Calculations on BaAl2Ti2O8 in #147 (at T = 600 K) with r2SCAN yield a κph of 2.1 W m-1 K-1, a lattice thermal conductivity κ_pure of isotopically pure material of 2.1 W m-1 K-1, a lattice thermal conductivity including grain-boundary scattering (100 nm grains) of 1.9 W m-1 K-1, a phonon thermal diffusivity Dph of 0.92 mm²/s, a CV/V of 2.27 MJ/(m³ K) and a heat-capacity-weighted relative anharmonic linewidth (% of phonon frequency) of 4.6.
With r2SCAN, we obtain for Cs2PbBr4 in C2/m an E_f of -1.75 eV/atom.
Calculations on CdIn2GeAs4 in #121 (at T = 300 K) with r2SCAN+rVV10 yield a median mean free path Λ of thermal energy carriers of 250 nm, a median group speed of heat-conducting phonon modes of 2.1 km s⁻¹ and a median lifetime of heat-carrying phonons of 110 ps.
Calculations on BaSb in C2/m with PBEsol+D3(BJ) (remark: doubtful: it includes the strain energy of another functional's geometry) yield a structural energy difference relative to the P-62m form of 2.11 meV atom⁻¹.
Calculations on ZrPtZn5 in P4/mmm with r2SCAN yield an elastic shear modulus of 49.5 GPa, a Young's modulus of elasticity of 130 GPa, a negative ratio of transverse to axial strain of 0.31, a ρ of 8.74 g/cm3, a bulk modulus under hydrostatic loading of 113 GPa and an elastic anisotropy (universal index) of 2.4.
Calculations on LuBr2Cl in #12 with r2SCAN+rVV10 yield a mean Bader charge on lutetium atoms of 2.07 e, a mean Bader charge on bromine atoms of -0.68 e and a mean Bader charge on chlorine atoms of -0.72 e.
Calculations on MnAl12 in #204 (at T = 600 K) with r2SCAN yield a frequency at 50% cumulative lattice thermal conductivity of 108 cm^-1 and a frequency at 90% cumulative lattice thermal conductivity of 264 cm^-1.
With r2SCAN, we obtain for KBaAsO4 in #62 a dimensionless Fröhlich coupling strength for electrons of 3.47, an Eb (electron polaron) of 137 meV, an electron-polaron mass m_pol of 0.97 mₑ and an effective longitudinal optical phonon frequency of 38 meV.
With r2SCAN, we obtain for Y3InAs2Te2 in #166 a ρ of 5.72 g/cm3, an energy above the lowest-energy combination of other phases of 26 meV atom⁻¹, a cohesive energy (E_coh) of 4.60 eV/atom and a density of states at the Fermi level of 0.13 per eV per atom.
Calculations on Sc8C3P2 in C2/m with r2SCAN yield a magnetic polarization J of 0.098 T and a spin polarisation at the Fermi level of 6 %.
With r2SCAN+U+rVV10, we obtain for Tl2VBr2Cl4 in #12 an elastic constant C44 of 7.5 GPa, an elastic constant C55 of 15.6 GPa, an elastic constant C66 of 9.3 GPa, an elastic constant C15 of -0.5 GPa, an elastic constant C25 of 0.0 GPa and an elastic constant C35 of -0.5 GPa.
Calculations on Fe2IrAl in #216 with r2SCAN yield a Fermi-level density of states of 0.68 per eV per atom.
Calculations on Cs3Br3F in #12 with r2SCAN + SOC yield a spin-orbit-induced spin splitting in the valence band of 0.00 meV, a VB spin-splitting coefficient α of 0.00 eV Å, a spin-splitting energy ΔE (CB) of 0.00 meV and a conduction-band spin-splitting constant α of 0.00 eV Å.
With HSE06 + SOC, we obtain for n-type carriers in Sc2Zr8O19 in #115 a S (300 K, doping 1e+18 cm⁻³) of -459 uV/K, a S (300 K, doping 1e+19 cm⁻³) of -261 uV/K and a S (300 K, doping 1e+20 cm⁻³) of -76 uV/K.
With r2SCAN, we obtain for RbBaCoH6 in #216 an electron occupation of the 1s subshell per hydrogen atom of 1.4 and a band center ε_1s − E_VBM of occupied H states of -2.36 eV.
With r2SCAN, we obtain for Sr2PtH6 in #64 (at T = 300 K) a κph of 2.4 W m-1 K-1, a lattice thermal conductivity κ_pure of isotopically pure material of 2.4 W m-1 K-1, a lattice thermal conductivity including grain-boundary scattering (100 nm grains) of 1.8 W m-1 K-1, a phonon thermal diffusivity Dph of 1.4 mm²/s and a CV/V of 1.76 MJ/(m³ K).
Calculations on W2Mo2CrN5 in #156 (-1.5% strain applied along the [0001] axis) with PBEsol+DMFT yield a largest long-lived d-shell local moment in the paramagnetic state of 1.672 Bohr magnetons, a largest equal-time local magnetic moment of any d shell of 2.522 Bohr magnetons and a mass enhancement m*/m of 1.979.
Calculations on Ca3Bi2O in Cmcm with r2SCAN+rVV10, from the optical spectrum yield an intraband plasma frequency of 4.99 eV.
Calculations on CsAlThS4 in #11 with r2SCAN+rVV10 yield a V/N of 27.8 Å³/atom.
With r2SCAN+D4, we obtain for a (001) slab of Y2Hg9Ge4F24 in #2 a vacuum work function of 3.73 eV.
With r2SCAN+rVV10, we obtain for CaMgAsI in #166 a principal EFG component Vzz at the Ca site of -0.113 ×10²¹ V/m², a η of the EFG at Ca of 0.00, a magnitude of the Ca quadrupole coupling constant of 0.111 MHz, a frequency of the uppermost Ca NQR line of 0.024 MHz, a principal EFG component Vzz at the Mg site of 0.165 ×10²¹ V/m² and a η of the EFG at Mg of 0.00.
Calculations on Sn2Se3 in Pnma with r2SCAN+rVV10 yield a V/N of 27.0 Å³/atom.
With r2SCAN shifted to the HSE06 gap, we obtain for KSr2GaO4 in #63 a n∞ of 1.75, an optical dielectric constant of 3.07, a n(589 nm) of 1.78, a double refraction at long wavelengths of 0.022, a birefringence at 589 nm of 0.025 and an Abbe no. of 34.
Calculations on Cs2NaInSb2 in #72 with r2SCAN+rVV10 yield an elastic shear modulus of 9 GPa and a Young's modulus of elasticity of 22 GPa.